DFT results

rhombohedral Mg2P2Se6 (R-3), antimony-on-selenium substitution (Sb_{Se}) / HSE / trap depth E_c − E_t (+2/+1) 2.56 eV / trap level E_t − E_v (+1/0) 0.75 eV / trap depth E_c − E_t (+1/0) 2.26 eV / trap level E_t − E_v (0/−1) 1.48 eV
orthorhombic Y3ScO6 (Cmc2_1), yttrium self-interstitial (Y_{i}) / r2SCAN with HSE06 band edges (remark: further charges may be stable) / trap depth E_c − E_t (+3/+2) 1.48 eV / trap level E_t − E_v (+2/+1) 4.60 eV / trap depth E_c − E_t (+2/+1) 0.79 eV